Computed values

With DFT-r2SCAN, we obtain for Ni3Sn in I4/mmm a bulk modulus of 186 GPa.
With DFT-r2SCAN, we obtain for Sc6Ru7Al16 in Fm-3m, cubic an average linear thermal expansion coefficient at 1000 K of 10.1 ppm/°C and an average linear thermal expansion coefficient at 1300 K of 10.2 ppm/°C.
With DFT-r2SCAN, we obtain for the 119Sn Mössbauer effect in Ca8Ir2Sn in C2, monoclinic a Sn IS vs. CaSnO3 or SnO2 of 2.05 mm/s, a Sn Mössbauer ΔEQ of -0.81 mm/s, a tin electric field gradient (Vzz) of 9.01 ×10²¹ V/m² and a Sn quadrupolar asymmetry parameter ηQ of 0.73.
Calculations on a carbon-for-arsenic substitution in CdAlAsSe in R3m, rhombohedral (in the growth regime where the defect forms most readily) with r²SCAN+rVV10 with HSE06 band edges yield an energy of defect formation with the Fermi level at the gap centre of 2.01 eV.